Computed values

compound  symmetry  functional  remark  energy of mixing from InP and BP in the F-43m structure [meV/atom]
In3BP4  P-43m  LDA  doubtful: it includes the strain energy of another functional's geometry  201.7